Calculated properties

Na<sub>2</sub>PtS<sub>2</sub> (Cmc2<sub>1</sub>) was studied in G0W0+BSE, where its refractive index at 589 nm with excitons equals 2.582.
Within G0W0+BSE, BaPtTeO<sub>6</sub> (P312) is found to have a refractive index at 589 nm with excitons of 2.011.